Calculated properties

We ran r2SCAN meta-GGA on one aluminum and one germanium atom with their lattice sites swapped in rhombohedral Al6Ge5 (R-3c) (charge: 0) and found that its E_f (close antisite pair) is 1.08 eV.

We ran r2SCAN+rVV10 on tetragonal Sn (110) on an orthorhombic RuB2 (100) substrate, fit 2 and found that its work of separation is 2.13 J/m², its minimum distance across the interface d_min is 2.56 angstrom and its interfacial contact potential is -0.613 eV.

We ran r2SCAN+rVV10 on MoMn3Te8 (R-3m) (remark: doubtful) and found that its average volume per atom is 27 Å³/atom.

We ran r2SCAN+rVV10 on the 121Sb Mössbauer spectrum of orthorhombic BaCaMgSbAs (Cmc21) and found that its Sb Mössbauer isomer shift with respect to InSb is 1.36 mm/s, its quadrupole coupling eQV_zz at the Sb site is 3.03 mm/s, its principal component of the electric field gradient at the antimony site is 6.90 ×10²¹ V/m² and its quadrupole asymmetry parameter for antimony is 0.97.